compound & symmetry & functional & g(EF) [per eV per atom] \\
\hline
ScAu₂ & I4/mmm & r²SCAN & 0.34 \\